DFT results

NaFeNbO4 in Cm by r2SCAN+U => site magnetic moment (max.) 3.37 μB, magnetic polarization J 0.00 T, energy advantage of parallel spin alignment over the best alternative arrangement -25 meV per magnetic atom
PbMnF6 in Fm-3m by r2SCAN => volume 18.9 A^3/atom
Sb(AsF6)F2 in P1 by r2SCAN+D3 => formation energy from the elements -2.33 eV/atom
Pt2NiGe in Fmmm by r2SCAN => shear modulus μ 62 GPa, Young's modulus E 170 GPa